{"compound": "rhombohedral ScMg₂Cu₉", "space_group": "#166", "method": "DFT-r2SCAN", "plasma frequency [eV]": 5.39, "v_F,rms [×10⁵ m/s]": 5.76, "product of resistivity and mean free path [×10⁻¹⁶ Ω m²]": 10.7, "minimum unscreened plasma frequency [eV]": 4.51, "largest intraband plasma frequency [eV]": 6.83, "ρλ product along the best axis [×10⁻¹⁶ Ω m²]": 7.10}
{"compound": "MnNi15Al4", "space_group": "P4/mmm", "method": "DFT-r2SCAN", "plasma frequency [eV]": 3.61, "v_F,rms [×10⁵ m/s]": 3.29, "product of resistivity and mean free path [×10⁻¹⁶ Ω m²]": 13.9, "minimum unscreened plasma frequency [eV]": 2.83, "largest intraband plasma frequency [eV]": 3.94, "ρλ product along the best axis [×10⁻¹⁶ Ω m²]": 11.7}
{"compound": "tetragonal Y₅SiSe₄", "space_group": "#87", "method": "DFT-r2SCAN", "plasma frequency [eV]": 4.49, "v_F,rms [×10⁵ m/s]": 7.04, "product of resistivity and mean free path [×10⁻¹⁶ Ω m²]": 17.8, "minimum unscreened plasma frequency [eV]": 4.23, "largest intraband plasma frequency [eV]": 4.97, "ρλ product along the best axis [×10⁻¹⁶ Ω m²]": 15.2}
{"compound": "LuPdAl", "space_group": "P-62m", "method": "DFT-r2SCAN", "plasma frequency [eV]": 4.78, "v_F,rms [×10⁵ m/s]": 5.46, "product of resistivity and mean free path [×10⁻¹⁶ Ω m²]": 12.5, "minimum unscreened plasma frequency [eV]": 4.06, "largest intraband plasma frequency [eV]": 5.97, "ρλ product along the best axis [×10⁻¹⁶ Ω m²]": 7.87}